Calculated properties

Formula; Symmetry; Case; Functional; Result
ScAl(BO3)2; R-3, No. 148; free holes; HSE06 + spin-orbit coupling; "thermoelectric power at 900 K and a carrier density of 1e+18 cm⁻³ 868 uV/K; thermoelectric power at 900 K and a carrier density of 1e+19 cm⁻³ 670 uV/K; thermoelectric power at 900 K and a carrier density of 1e+20 cm⁻³ 472 uV/K; thermoelectric power at 900 K and a carrier density of 1e+21 cm⁻³ 281 uV/K"
La2NiSnO6; P2_1/c, No. 14; -; r2SCAN+U; "dν/dP of the highest-wavenumber mode 6.7 cm-1/GPa; Grüneisen parameter of the highest-frequency mode 1.63; minimum mode Grüneisen parameter γ_min (ω ≥ 50 cm-1) -0.57; modulus of volume elasticity 158 GPa"
cubic CdSe(100) grown on cubic CdS(100), lattice match 2; -; -; r2SCAN+rVV10; "work of separation (WoS) 1.98 J m⁻²; shortest interatomic distance across the interface 2.53 Å; interface dipole potential step ΔV -0.157 eV"
C10H12AgN7O3; P-1, No. 2; -; r2SCAN+rVV10; "E_above_hull 317 meV/atom; energy of cohesion 4.66 eV per atom; theoretical density 2.03 g/cm³"